First-principles data

| crystal | space group | case | method | remark | result |
|---|---|---|---|---|---|
| HfSiO4 (hafnium silicate) | I41/amd, No. 141 | P–Ti defect pair (P_Si–Ti_Hf) | r2SCAN | P_Si–Ti_Hf(-5) may not be converged | metastable transition level above valence band (-4/-5) 5.94 eV |
| monoclinic hafnium oxide | - | Si–H defect pair (Si_Hf–H_i) | r2SCAN | - | metastable transition level above valence band (+1/0) 3.65 eV; metastable transition level above valence band (0/-1) 1.65 eV |
| wurtzite aluminum nitride | P63mc, No. 186 | Be–Be defect pair (Be_Al–Be_Al) | PBE0 | - | metastable transition level above valence band (0/-1) 1.25 eV |
| ordered Hf0.5Zr0.5O2 | Pc, No. 7 | Si–Ta defect pair (Si_Hf–Ta_Hf), ordered alloy structure | HSE06 | - | metastable transition level above valence band (+1/0) 4.87 eV; metastable transition level below conduction band (+1/0) 0.71 eV; metastable transition level above valence band (0/-1) 4.72 eV; metastable transition level below conduction band (0/-1) 0.86 eV |
| sapphire (alumina) | - | Y–O defect pair (Y_Al–O_i) | HSE06 | - | metastable transition level above valence band (0/-1) 4.27 eV; metastable transition level below conduction band (0/-1) 3.83 eV |
| β-gallium oxide | C2/m, No. 12 | C–Sn defect pair (C_O–Sn_Ga) | HSE06 | - | metastable transition level above valence band (+4/+3) 1.75 eV; metastable transition level below conduction band (+4/+3) 2.43 eV; metastable transition level above valence band (+3/+2) 2.18 eV; metastable transition level below conduction band (+3/+2) 2.00 eV; metastable transition level above valence band (+2/+1) 1.42 eV; metastable transition level below conduction band (+2/+1) 2.76 eV |
| zinc-blende ZnS | F-43m | vacancy of S next to interstitial H | HSE06 | - | metastable transition level above valence band (+3/+2) 1.70 eV; metastable transition level below conduction band (+3/+2) 1.67 eV; metastable transition level above valence band (+1/0) 2.89 eV; metastable transition level below conduction band (+1/0) 0.48 eV; metastable transition level above valence band (0/-1) 2.18 eV; metastable transition level below conduction band (0/-1) 1.19 eV |
| m-zirconia | - | Cl–Sc defect pair (Cl_O–Sc_Zr) | HSE06 | - | metastable transition level above valence band (+3/+2) 0.12 eV; metastable transition level below conduction band (+3/+2) 5.08 eV; metastable transition level above valence band (+2/+1) 1.10 eV; metastable transition level below conduction band (+2/+1) 4.11 eV; metastable transition level above valence band (+1/0) 0.66 eV; metastable transition level below conduction band (+1/0) 4.55 eV |
| C-type scandium oxide | - | F–vacancy defect pair (F_O–V_O) | r2SCAN | - | metastable transition level above valence band (-2/-3) 4.74 eV |
| α-quartz SiO2 | P3221 | Zr on Si's site next to interstitial H | HSE06 | - | metastable transition level above valence band (+1/0) 5.60 eV; metastable transition level below conduction band (+1/0) 2.18 eV; metastable transition level above valence band (0/-1) 4.22 eV; metastable transition level below conduction band (0/-1) 3.56 eV |
| InGaZnO4 (IGZO) | P2/m, No. 10 | Ga–vacancy defect pair (Ga_Zn–V_O), ordered alloy structure | r2SCAN | - | metastable transition level above valence band (+3/+2) 1.37 eV; metastable transition level above valence band (+2/+1) 0.95 eV |
| wurtzite zinc oxide | P63mc, No. 186 | Sn–Sn defect pair (Sn_Zn–Sn_Zn) | r2SCAN | Sn_Zn–Sn_Zn(+4) may not be converged | metastable transition level above valence band (+4/+3) 0.52 eV |
| α-SnO | P4/nmm | Y on Sn's site next to Y on Sn's site | HSE06 | - | metastable transition level above valence band (+2/+1) 0.46 eV; metastable transition level above valence band (+1/0) 0.32 eV |
| wurtzite gallium nitride | P63mc, No. 186 | F–F defect pair (F_N–F_N) | r2SCAN | - | metastable transition level above valence band (+4/+3) 0.89 eV; metastable transition level above valence band (+3/+2) 0.56 eV; metastable transition level above valence band (+2/+1) 2.15 eV; metastable transition level above valence band (+1/0) 1.79 eV |
| zinc-blende GaAs | F-43m | O on As's site next to Te on As's site | r2SCAN | - | metastable transition level above valence band (+2/+1) 0.55 eV |